Calculated properties

| Formula | Space group | System | Functional | Remark | Result |
|---|---|---|---|---|---|
| MgTa2O6 | P321 | electron transport | r²SCAN + SOC | - | thermoelectric power at 300 K and a carrier density of 1e+18 cm⁻³ -664 uV/K; thermoelectric power at 300 K and a carrier density of 1e+19 cm⁻³ -465 uV/K; thermoelectric power at 300 K and a carrier density of 1e+20 cm⁻³ -266 uV/K; thermoelectric power at 300 K and a carrier density of 1e+21 cm⁻³ -83 uV/K |
| Na2MgPb | P63/mmc | mobile holes (h⁺) | HSE06 + SOC | - | thermoelectric power at 300 K and a carrier density of 1e+19 cm⁻³ 4 uV/K; thermoelectric power at 300 K and a carrier density of 1e+20 cm⁻³ 11 uV/K |
| BaY2O4 | Pnma | mobile holes (h⁺) | r²SCAN + SOC | - | thermoelectric power at 300 K and a carrier density of 1e+18 cm⁻³ 668 uV/K; thermoelectric power at 300 K and a carrier density of 1e+19 cm⁻³ 470 uV/K; thermoelectric power at 300 K and a carrier density of 1e+20 cm⁻³ 279 uV/K; thermoelectric power at 300 K and a carrier density of 1e+21 cm⁻³ 119 uV/K |
| pyrargyrite (Ag3SbS3) | - | mobile holes (h⁺) | r²SCAN + SOC | The undoped crystal's own electrons and holes change the coefficient by 10 μV/K or more up to 10¹⁸ per cm³ at 900 K, and the second set's often at heavier doping and lower temperature too. Those values hang on the gap, and on giving electrons and holes the same relaxation time. r2SCAN usually makes a gap too narrow. HSE06 gives these bands a gap of 1.44 eV | thermoelectric power at 300 K and a carrier density of 1e+18 cm⁻³ 402 uV/K; thermoelectric power at 300 K and a carrier density of 1e+19 cm⁻³ 212 uV/K; thermoelectric power at 300 K and a carrier density of 1e+20 cm⁻³ 69 uV/K |
| Ag3PSe4 | I-42m | electron transport | HSE06 + SOC | - | thermoelectric power at 300 K and a carrier density of 1e+18 cm⁻³ -248 uV/K; thermoelectric power at 300 K and a carrier density of 1e+19 cm⁻³ -93 uV/K; thermoelectric power at 300 K and a carrier density of 1e+20 cm⁻³ -26 uV/K |
| SiSe2 | I4/mcm | mobile holes (h⁺) | HSE06 + SOC | - | thermoelectric power at 300 K and a carrier density of 1e+18 cm⁻³ 543 uV/K; thermoelectric power at 300 K and a carrier density of 1e+19 cm⁻³ 346 uV/K; thermoelectric power at 300 K and a carrier density of 1e+20 cm⁻³ 163 uV/K; thermoelectric power at 300 K and a carrier density of 1e+21 cm⁻³ 55 uV/K |
| SrAg2GeSe4 | I222 | electron transport | r²SCAN + SOC | The undoped crystal's own electrons and holes change the coefficient by 10 μV/K or more up to 10¹⁹ per cm³ at 600 K and up to 10¹⁹ at 900 K, and the second set's often at heavier doping and lower temperature too. Those values hang on the gap, and on giving electrons and holes the same relaxation time. r2SCAN usually makes a gap too narrow. HSE06 gives these bands a gap of 0.73 eV | thermoelectric power at 300 K and a carrier density of 1e+18 cm⁻³ -415 uV/K; thermoelectric power at 300 K and a carrier density of 1e+19 cm⁻³ -228 uV/K; thermoelectric power at 300 K and a carrier density of 1e+20 cm⁻³ -79 uV/K; thermoelectric power at 300 K and a carrier density of 1e+21 cm⁻³ -48 uV/K |
| ScSnSe3 | Cmc21 | mobile holes (h⁺) | HSE06 + SOC | - | thermoelectric power at 300 K and a carrier density of 1e+18 cm⁻³ 2 uV/K; thermoelectric power at 300 K and a carrier density of 1e+19 cm⁻³ 2 uV/K; thermoelectric power at 300 K and a carrier density of 1e+20 cm⁻³ 2 uV/K; thermoelectric power at 300 K and a carrier density of 1e+21 cm⁻³ -1 uV/K |
| fluornatrocoulsellite (Na3CaMg3AlF14) | - | mobile holes (h⁺) | r²SCAN + SOC | The holes are so heavy that they may hop rather than move in bands, which the calculation assumes | thermoelectric power at 300 K and a carrier density of 1e+18 cm⁻³ 801 uV/K; thermoelectric power at 300 K and a carrier density of 1e+19 cm⁻³ 602 uV/K; thermoelectric power at 300 K and a carrier density of 1e+20 cm⁻³ 404 uV/K; thermoelectric power at 300 K and a carrier density of 1e+21 cm⁻³ 206 uV/K |
| LaBi5O9 | Cm | mobile holes (h⁺) | r²SCAN + SOC | - | thermoelectric power at 300 K and a carrier density of 1e+18 cm⁻³ 699 uV/K; thermoelectric power at 300 K and a carrier density of 1e+19 cm⁻³ 501 uV/K; thermoelectric power at 300 K and a carrier density of 1e+20 cm⁻³ 300 uV/K; thermoelectric power at 300 K and a carrier density of 1e+21 cm⁻³ 84 uV/K |
| Ba2HfZrS6 | Fm-3m | electron transport | r²SCAN + SOC | The undoped crystal's own electrons and holes change the coefficient by 10 μV/K or more up to 10¹⁸ per cm³ at 900 K, and the second set's often at heavier doping and lower temperature too. Those values hang on the gap, and on giving electrons and holes the same relaxation time. r2SCAN usually makes a gap too narrow. HSE06 gives these bands a gap of 1.25 eV | thermoelectric power at 300 K and a carrier density of 1e+18 cm⁻³ -459 uV/K; thermoelectric power at 300 K and a carrier density of 1e+19 cm⁻³ -270 uV/K; thermoelectric power at 300 K and a carrier density of 1e+20 cm⁻³ -121 uV/K; thermoelectric power at 300 K and a carrier density of 1e+21 cm⁻³ -36 uV/K |
| Sr2ZnO3 | Pnma | mobile holes (h⁺) | r²SCAN + SOC | - | thermoelectric power at 300 K and a carrier density of 1e+18 cm⁻³ 679 uV/K; thermoelectric power at 300 K and a carrier density of 1e+19 cm⁻³ 481 uV/K; thermoelectric power at 300 K and a carrier density of 1e+20 cm⁻³ 286 uV/K; thermoelectric power at 300 K and a carrier density of 1e+21 cm⁻³ 110 uV/K |
| LiErS2 | R-3m | mobile holes (h⁺) | HSE06 | - | thermoelectric power at 300 K and a carrier density of 1e+18 cm⁻³ 577 uV/K; thermoelectric power at 300 K and a carrier density of 1e+19 cm⁻³ 378 uV/K; thermoelectric power at 300 K and a carrier density of 1e+20 cm⁻³ 181 uV/K; thermoelectric power at 300 K and a carrier density of 1e+21 cm⁻³ 60 uV/K |
| Ba2ZnBiP | P21/m | electrons | HSE06 + SOC | - | thermoelectric power at 300 K and a carrier density of 1e+18 cm⁻³ -570 uV/K; thermoelectric power at 300 K and a carrier density of 1e+19 cm⁻³ -374 uV/K; thermoelectric power at 300 K and a carrier density of 1e+20 cm⁻³ -189 uV/K; thermoelectric power at 300 K and a carrier density of 1e+21 cm⁻³ -50 uV/K |
| Na3MoO3F3 | R3 | mobile holes (h⁺) | HSE06 + SOC | The holes are so heavy that they may hop rather than move in bands, which the calculation assumes | thermoelectric power at 300 K and a carrier density of 1e+18 cm⁻³ 815 uV/K; thermoelectric power at 300 K and a carrier density of 1e+19 cm⁻³ 616 uV/K; thermoelectric power at 300 K and a carrier density of 1e+20 cm⁻³ 418 uV/K; thermoelectric power at 300 K and a carrier density of 1e+21 cm⁻³ 217 uV/K |
| Rb2S3 | Cmc21 | electron transport | HSE06 + SOC | - | thermoelectric power at 300 K and a carrier density of 1e+18 cm⁻³ -482 uV/K; thermoelectric power at 300 K and a carrier density of 1e+19 cm⁻³ -287 uV/K; thermoelectric power at 300 K and a carrier density of 1e+20 cm⁻³ -116 uV/K; thermoelectric power at 300 K and a carrier density of 1e+21 cm⁻³ -27 uV/K |
| Cu3PSe2S2 | Pmn21 | mobile holes (h⁺) | r²SCAN + SOC | The undoped crystal's own electrons and holes change the coefficient by 10 μV/K or more up to 10¹⁹ per cm³ at 900 K, and the second set's often at heavier doping and lower temperature too. Those values hang on the gap, and on giving electrons and holes the same relaxation time. r2SCAN usually makes a gap too narrow. HSE06 gives these bands a gap of 1.56 eV | thermoelectric power at 300 K and a carrier density of 1e+18 cm⁻³ 544 uV/K; thermoelectric power at 300 K and a carrier density of 1e+19 cm⁻³ 348 uV/K; thermoelectric power at 300 K and a carrier density of 1e+20 cm⁻³ 172 uV/K; thermoelectric power at 300 K and a carrier density of 1e+21 cm⁻³ 64 uV/K |
| Zn2Sn2Sb3As | C2 | mobile holes (h⁺) | r²SCAN + SOC | The undoped crystal's own electrons and holes change the coefficient by 10 μV/K or more up to 10¹⁸ per cm³ at 300 K, up to 10¹⁹ at 600 K and up to 10²⁰ at 900 K, and the second set's often at heavier doping and lower temperature too. Those values, of which some even have their sign reversed, hang on the gap, and on giving electrons and holes the same relaxation time. r2SCAN usually makes a gap too narrow. HSE06 gives these bands a gap of 0.35 eV | thermoelectric power at 300 K and a carrier density of 1e+18 cm⁻³ 126 uV/K; thermoelectric power at 300 K and a carrier density of 1e+19 cm⁻³ 171 uV/K; thermoelectric power at 300 K and a carrier density of 1e+20 cm⁻³ 70 uV/K |
| NbS3-I | - | mobile holes (h⁺) | HSE06 + SOC | - | thermoelectric power at 300 K and a carrier density of 1e+18 cm⁻³ 680 uV/K; thermoelectric power at 300 K and a carrier density of 1e+19 cm⁻³ 482 uV/K; thermoelectric power at 300 K and a carrier density of 1e+20 cm⁻³ 285 uV/K; thermoelectric power at 300 K and a carrier density of 1e+21 cm⁻³ 99 uV/K |
| Sr6Se5 | C2/m | mobile holes (h⁺) | r²SCAN + SOC | The undoped crystal's own electrons and holes change the coefficient by 10 μV/K or more up to 10¹⁸ per cm³ at 300 K, up to 10²⁰ at 600 K and up to 10²⁰ at 900 K, and the second set's often at heavier doping and lower temperature too. Those values, of which some even have their sign reversed, hang on the gap, and on giving electrons and holes the same relaxation time. r2SCAN usually makes a gap too narrow. HSE06 gives these bands a gap of 0.71 eV | thermoelectric power at 300 K and a carrier density of 1e+18 cm⁻³ 718 uV/K; thermoelectric power at 300 K and a carrier density of 1e+19 cm⁻³ 535 uV/K; thermoelectric power at 300 K and a carrier density of 1e+20 cm⁻³ 337 uV/K; thermoelectric power at 300 K and a carrier density of 1e+21 cm⁻³ 138 uV/K |
| YSiTe3 | P-31m | electron transport | r²SCAN + SOC | The undoped crystal's own electrons and holes change the coefficient by 10 μV/K or more up to 10¹⁸ per cm³ at 900 K, and the second set's often at heavier doping and lower temperature too. Those values hang on the gap, and on giving electrons and holes the same relaxation time. r2SCAN usually makes a gap too narrow. HSE06 gives these bands a gap of 1.21 eV | thermoelectric power at 300 K and a carrier density of 1e+18 cm⁻³ -496 uV/K; thermoelectric power at 300 K and a carrier density of 1e+19 cm⁻³ -301 uV/K; thermoelectric power at 300 K and a carrier density of 1e+20 cm⁻³ -134 uV/K; thermoelectric power at 300 K and a carrier density of 1e+21 cm⁻³ -32 uV/K |
| Au3GeP7 | P21/m | electron transport | HSE06 + SOC | - | thermoelectric power at 300 K and a carrier density of 1e+18 cm⁻³ -15 uV/K; thermoelectric power at 300 K and a carrier density of 1e+19 cm⁻³ -36 uV/K; thermoelectric power at 300 K and a carrier density of 1e+20 cm⁻³ -66 uV/K; thermoelectric power at 300 K and a carrier density of 1e+21 cm⁻³ -18 uV/K |
| HfSiSe | P4/nmm | electron transport | r²SCAN + SOC | The undoped crystal's own electrons and holes change the coefficient by 10 μV/K or more up to 10²¹ per cm³ at 300 K, up to 10²¹ at 600 K and up to 10²¹ at 900 K, and the second set's often at heavier doping and lower temperature too. Those values hang on the overlap, and on giving electrons and holes the same relaxation time. r2SCAN can close a real gap. HSE06 gives these bands no gap | thermoelectric power at 300 K and a carrier density of 1e+18 cm⁻³ -4 uV/K; thermoelectric power at 300 K and a carrier density of 1e+19 cm⁻³ -4 uV/K; thermoelectric power at 300 K and a carrier density of 1e+20 cm⁻³ -3 uV/K |
| Na2PdF4 | P21/c | mobile holes (h⁺) | HSE06 + SOC | - | thermoelectric power at 300 K and a carrier density of 1e+18 cm⁻³ 737 uV/K; thermoelectric power at 300 K and a carrier density of 1e+19 cm⁻³ 539 uV/K; thermoelectric power at 300 K and a carrier density of 1e+20 cm⁻³ 341 uV/K; thermoelectric power at 300 K and a carrier density of 1e+21 cm⁻³ 144 uV/K |